DFT results

compound & symmetry & theory & result \\
\hline
intermetallic Mg$_{14}$AlSn & Amm2 & DFT (r2SCAN) & worst-axis ρ$_{0λ}$ 13.7 ×10⁻¹⁶ Ω m² \\
intermetallic Ca$_{2}$RuIr$_{3}$Ga$_{4}$ & P$\bar{4}$m2 & DFT (r2SCAN) & worst-axis ρ$_{0λ}$ 55.8 ×10⁻¹⁶ Ω m² \\
yttrium indium nitride Y$_{2}$InN & R$\bar{3}$m & DFT (r2SCAN) & worst-axis ρ$_{0λ}$ 28.3 ×10⁻¹⁶ Ω m² \\
strontium tantalum oxide SrTaO$_{3}$ & Pnma & DFT (r2SCAN) & worst-axis ρ$_{0λ}$ 15.0 ×10⁻¹⁶ Ω m² \\
intermetallic Nb$_{4}$CoRu$_{5}$ & C2/m & DFT (r2SCAN) & worst-axis ρ$_{0λ}$ 28.3 ×10⁻¹⁶ Ω m²; spin polarization of the current 7 % \\
calcium rhodium silicide CaRh$_{6}$Si$_{4}$ & P$\bar{6}$m2 & DFT (r2SCAN) & worst-axis ρ$_{0λ}$ 21.5 ×10⁻¹⁶ Ω m² \\
Ca2YZn & P4mm & DFT (r2SCAN) & worst-axis ρ$_{0λ}$ 35.6 ×10⁻¹⁶ Ω m²; spin polarization of the current -49 % \\
La2Pt6Sn & C2/m & DFT (r2SCAN) & worst-axis ρ$_{0λ}$ 28.0 ×10⁻¹⁶ Ω m² \\
intermetallic TiPt & Pnma & DFT (r2SCAN) & worst-axis ρ$_{0λ}$ 32.7 ×10⁻¹⁶ Ω m² \\
lanthanum copper nickel oxide La$_{2}$CuNiO$_{6}$ & R$\bar{3}$ & r2SCAN+U & worst-axis ρ$_{0λ}$ 32.0 ×10⁻¹⁶ Ω m²; spin polarization of the current -100 % \\
intermetallic PdAg$_{4}$ & C2/m & DFT (r2SCAN) & worst-axis ρ$_{0λ}$ 10.6 ×10⁻¹⁶ Ω m² \\
zirconium iron phosphide Zr$_{2}$Fe$_{12}$P$_{7}$ & P$\bar{6}$ & DFT (r2SCAN) & worst-axis ρ$_{0λ}$ 325 ×10⁻¹⁶ Ω m² \\